DFT results

HfO2-La2O3-Al2O3-Y2O3 glass (19.5 mol% La2O3, 18 mol% Al2O3 and 12.8 mol% Y2O3, balance HfO2) by r²SCAN+rVV10 (remark: a learned potential made the glass) → harmonic heat capacity (500 K) 0.415 J/(g K), harmonic heat capacity (600 K) 0.429 J/(g K)
FeZn (space group P4/mmm) by DFT-r2SCAN → largest atomic moment 2.73 μB, magnetisation 1.18 T, size of the spin polarisation at Fermi level 39 %, lead of parallel spins over the best other order 49 meV per magnetic atom
AgBHg2Se4 (space group I-4) by DFT-HSE06 → calculated least direct gap 0.67 eV, calculated band gap with spin-orbit coupling 0.57 eV, calculated least direct gap with spin-orbit coupling 0.57 eV
M'-yttrium orthotantalate, point defect V_Y by DFT-HSE06 → transition level above valence band (-1/-3) 1.58 eV, transition level below conduction band (-1/-3) 4.09 eV
Ga3La5 (space group P4/ncc) by DFT-r2SCAN → log moment slope with log volume 1.15, hydrostatic bulk modulus 41.5 GPa
orthorhombic-I hafnium(IV) oxide, at 300 kelvin by DFT-r2SCAN → median free path (heat carriers) 69 nm, median speed (heat carriers) 3.0 km/s, median lifetime (heat carriers) 20 ps
BaP2Zn2 (space group I4/mmm), electrons by r²SCAN + SOC (remark: The undoped crystal's own electrons and holes change the coefficient by 10 μV/K or more up to 10¹⁸ per cm³ at 300 K, up to 10¹⁹ at 600 K and up to 10¹⁹ at 900 K, and the second set's often at heavier doping and lower temperature too. Those values hang on the gap, and on giving electrons and holes the same relaxation time. r2SCAN usually makes a gap too narrow. HSE06 gives these bands a gap of 0.53 eV) → highest power factor over relaxation time (300 K) 3.2 ×10¹⁰ W/(m K² s), highest power factor over relaxation time (600 K) 8.3 ×10¹⁰ W/(m K² s), highest power factor over relaxation time (900 K) 15 ×10¹⁰ W/(m K² s)
NiPdGe2 (space group Pmc21) by DFT-r2SCAN → colour CIELAB (L*) 79, colour CIELAB (a*) -1, colour CIELAB (b*) 3, colour CIELAB (C*) 3
AlSbTeZn (space group R3m), at 300 kelvin by r²SCAN+rVV10 → lattice thermal conductivity 16 W/(m K), isotopically pure lattice thermal conductivity 17 W/(m K), lattice thermal conductivity in 100 nm grains 7.2 W/(m K), lattice thermal diffusivity 12 mm²/s, isochoric heat capacity 1.35 MJ/(m³ K), heat capacity weighted anharmonic linewidth percent of frequency 0.67
Cs2SbF8 (space group C2/m) by r²SCAN shifted to the HSE06 gap → onset of direct absorption at 1 per μm 4.50 eV, calculated onset above band gap 0.12 eV, onset of direct absorption at 10 per μm 5.07 eV, direct absorption at 589 nm 0.00 per μm, efficiency of an ideal solar cell 0.5 μm thick by direct absorption 0.0 %
HfLaRh (space group P4/nmm) by DFT-r2SCAN → resistivity times mean free path along worst axis 12.8 ×10⁻¹⁶ Ω m²
AlMg2Sc (space group Cmcm) by DFT-r2SCAN → unscreened plasma energy of free electrons 3.74 eV, least unscreened plasma energy over polarisations 3.37 eV, lowest plasmon 12.91 eV, plasmonic quality −ε1/ε2 at 633 nm 0.38, sunlight absorbed by an opaque piece 39 %, daylight through a 10 nm film 24 %